{"compound": "interface of BiGaO₃ with BiAl₀.₅Lu₀.₅O₃, strained to BiGaO₃ (001)", "method": "a dielectric-dependent hybrid+SOC", "valence band offset of BiGaO₃ with respect to BiAl₀.₅Lu₀.₅O₃ [eV]": -0.059, "calculated energy gap of BiGaO₃ [eV]": 3.294, "calculated energy gap of BiAl₀.₅Lu₀.₅O₃ [eV]": 3.406}